We ran a fit to the RPA's screening (on r2SCAN's bands) on cubic cesium tin bromide [Pm-3m, #221] and found that its range-separation parameter μ is 1.03 Å⁻¹.
We ran a fit to the RPA's screening (on r2SCAN's bands) on KAlTe2 [C2/c, #15] and found that its range-separation parameter μ is 1.11 Å⁻¹.
When SrHg2O2 [C2/m, #12] is calculated with a fit to the RPA's screening (on r2SCAN's bands), the range-separation parameter μ is 1.30 Å⁻¹.
We ran a fit to the RPA's screening (on r2SCAN's bands) on Pb2HgF6 [P-62m, #189] and found that its range-separation parameter μ is 1.38 Å⁻¹.
When NaCaP [P-62m] is calculated with a fit to the RPA's screening (on r2SCAN's bands), the range-separation parameter μ is 1.17 Å⁻¹.
We ran a fit to the RPA's screening (on r2SCAN's bands) on LiBeH3 [R-3] and found that its range-separation parameter μ is 1.18 Å⁻¹.
We ran a fit to the RPA's screening (on r2SCAN's bands) on Mg9Se8Br2 [R-3m, #166] and found that its range-separation parameter μ is 1.22 Å⁻¹.
When Ba2PbCl6 [P-62m, #189] is calculated with a fit to the RPA's screening (on r2SCAN's bands), the range-separation parameter μ is 1.28 Å⁻¹.
When half-Heusler LiMgBi is calculated with a fit to the RPA's screening (on r2SCAN's bands), the range-separation parameter μ is 1.06 Å⁻¹.
We ran a fit to the RPA's screening (on r2SCAN's bands) on Rb2InAlH4 [Pmma, #51] and found that its range-separation parameter μ is 1.04 Å⁻¹.
When LiGeBr3 [R3c] is calculated with a fit to the RPA's screening (on r2SCAN's bands), the range-separation parameter μ is 1.15 Å⁻¹.
When cesium silver antimony chloride double perovskite [Fm-3m, #225] is calculated with a fit to the RPA's screening (on r2SCAN's bands), the range-separation parameter μ is 1.19 Å⁻¹.
We ran a fit to the RPA's screening (on r2SCAN's bands) on HgInAlTe4 [I-4, #82] and found that its range-separation parameter μ is 1.12 Å⁻¹.
When delta-aluminum oxyhydroxide [Pmn21, #31] is calculated with a fit to the RPA's screening (on r2SCAN's bands), the range-separation parameter μ is 1.52 Å⁻¹.
We ran a fit to the RPA's screening (on r2SCAN's bands) on TlSmS2 [R-3m] and found that its range-separation parameter μ is 1.22 Å⁻¹.
We ran a fit to the RPA's screening (on r2SCAN's bands) on CdI2-type magnesium bromide [P-3m1, #164] and found that its range-separation parameter μ is 1.22 Å⁻¹.
We ran a fit to the RPA's screening (on r2SCAN's bands) on Ga4As3SCl [Pmn21, #31] and found that its range-separation parameter μ is 1.18 Å⁻¹.
We ran a fit to the RPA's screening (on r2SCAN's bands) on Na5LiSb2 [Pmmn] and found that its range-separation parameter μ is 0.98 Å⁻¹.
When Hg2As2PBr [C2/c, #15] is calculated with a fit to the RPA's screening (on r2SCAN's bands), the range-separation parameter μ is 1.23 Å⁻¹.
When TlAsO3 [R-3, #148] is calculated with a fit to the RPA's screening (on r2SCAN's bands), the range-separation parameter μ is 1.22 Å⁻¹.
We ran a fit to the RPA's screening (on r2SCAN's bands) on BaCuSeF [P4/nmm, #129] and found that its range-separation parameter μ is 1.28 Å⁻¹.
We ran a fit to the RPA's screening (on r2SCAN's bands) on Bi2CdS4 [C2/m, #12] and found that its range-separation parameter μ is 1.24 Å⁻¹.
When AgMgN [Fddd, #70] is calculated with a fit to the RPA's screening (on r2SCAN's bands), the range-separation parameter μ is 1.33 Å⁻¹.
When InGaN2 [Pna21, #33] is calculated with a fit to the RPA's screening (on r2SCAN's bands), the range-separation parameter μ is 1.36 Å⁻¹.